Calculated properties

Within DFT (r2SCAN), PdRh$_5$ (P4/mmm) is found to have an absorption of a small sphere in water (400 to 700 nm) of 6.7 μm²/μm³ and an absorption of a small sphere in water (700 to 1350 nm) of 1.4 μm²/μm³.